Calculated properties

With HSE06, we obtain for orthorhombic Ru2ZnAl3 (Cmmm) a unit-cell volume of 162.2 Å³ and a number of atoms in the cell of 12.
With LDA, we obtain for W2Ag2CuAl3 (P4mm) a unit cell volume (8 atoms) of 117.3 Å³.
With SevenNet-0 (machine-learned potential), we obtain for monoclinic Ti3Co2NiSiGe2 (Pm) a volume of the unit cell (Z = 1) of 122.3 Å³.
Calculations on Tl3Er3US8 (R-3m) with r2SCAN+rVV10 yield a conventional cell volume (hexagonal axes) of 1214 Å³, a number of formula units Z of 3 and a volume per atom of 26.97 Å³.
With rev-vdW-DF2, we obtain for rhombohedral ErHCl (R-3m) a cell volume (hexagonal axes) of 317.3 Å³, a number of formula units Z of 6 and a volume per atom of 17.63 Å³.
With PET-OMAD-S+D3(BJ) (machine-learned potential), we obtain for 2H-AgAlO2 a unit cell volume (Z = 2) of 85.82 Å³.
With PBEsol, we obtain for Ta2NbC3 (Immm) a cell volume V of 131.8 Å³ and a number of formula units Z of 2.
With PBE, we obtain for magnetite (Fe3O4) (Fd-3m) a unit cell volume (Z = 8) of 590.8 Å³ and a volume per atom of 10.55 Å³.
Calculations on monoclinic ordered BeZnTe1.5Se0.5 (Pm) with PBEsol yield a cell volume V (8 atoms) of 187.5 Å³ and a volume per atom of 23.44 Å³.
With LDA, we obtain for spinel CdCr2Se4 (Fd-3m) a unit cell volume (Z = 8) of 1189 Å³.
Calculations on monoclinic Ga2Al2As3Bi (Pm) with PBE yield a volume of the conventional unit cell (Z = 1) of 207.5 Å³.
Calculations on Cu3AsS4 (Pmn21) with MACE-MPA-0 (machine-learned potential) yield a unit cell volume (Z = 2) of 297.0 Å³.